Calculated properties

We ran DFT-r2SCAN on ZrIn₅ (P4/mmm, tetragonal) and found that its electronic DOS at the Fermi energy is 0.50 per eV per atom.
We ran DFT-r2SCAN on Mn₂Pt₉In (P4/mmm, tetragonal) and found that its electronic DOS at the Fermi energy is 0.78 per eV per atom.
We ran DFT-r2SCAN on Ca₆Pt₂Ag (Immm, orthorhombic) and found that its electronic DOS at the Fermi energy is 0.54 per eV per atom.
We ran DFT-r2SCAN on Pt₃Ge₂ (Cmcm, orthorhombic) and found that its electronic DOS at the Fermi energy is 0.36 per eV per atom.
When HfZr₂Pd₄As₄ (Pm, monoclinic) is calculated with DFT-r2SCAN, the electronic DOS at the Fermi energy is 0.098 per eV per atom.
We ran DFT-r2SCAN on NbV₃Ru₆ (P2₁/m, monoclinic) and found that its electronic DOS at the Fermi energy is 0.55 per eV per atom.
When HfRuIr₂ (P4/mmm, tetragonal) is calculated with DFT-r2SCAN, the electronic DOS at the Fermi energy is 1.04 per eV per atom.
We ran DFT-r2SCAN on LaY₂Ru (Pnma, orthorhombic) and found that its electronic DOS at the Fermi energy is 0.92 per eV per atom.
When YbTaH₇ (P2₁/m, monoclinic) is calculated with DFT-r2SCAN, the electronic DOS at the Fermi energy is 0.18 per eV per atom.
We ran DFT-r2SCAN on ZrCoPdAl (F4̄3m, cubic) and found that its electronic DOS at the Fermi energy is 0.35 per eV per atom.
When La₆PdAg₂ (Amm2, orthorhombic) is calculated with DFT-r2SCAN, the electronic DOS at the Fermi energy is 0.92 per eV per atom.
When LaCuP2 (Fmm2) is calculated with DFT-r2SCAN, the electronic DOS at the Fermi energy is 0.20 per eV per atom.